BaSrZn4 (space group Immm) by DFT-PBEsol => lowest optical phonon at the zone centre (negative if imaginary) 31.84 cm⁻¹
YNi2Al10 (space group Cmcm) by DFT-r2SCAN => states at the Fermi level per eV per atom of its element (Y 4d) 0.81, states at the Fermi level per eV per atom of its element (Ni 3d) 0.48, states at the Fermi level per eV per atom of its element (Al 3p) 0.24
TiRh5In4 (space group P4/mmm) by DFT-r2SCAN => resistivity times mean free path along worst axis 20.4 ×10⁻¹⁶ Ω m²
LaMgAl4 (space group P6/mmm) by DFT-r2SCAN => wavelength (dip in reflectance) 510 nm, reflectance (dip in reflectance) 61 %